Calculated properties

cubic ScCuZnAl (F-43m) by r²SCAN → cell volume V (Z = 4) 243.8 Å³
Sn2SiGeSe8 (Pmmm) by PBEsol → unit-cell volume 299.2 Å³, number of formula units Z 1
orthorhombic TmZn3 (Pnma) by r²SCAN → conventional cell volume 277.9 Å³, number of formula units Z 4
orthorhombic Sr2ZrSnO6 (Amm2) by PBE (remark: doubtful) → unit cell volume (Z = 2) 288.7 Å³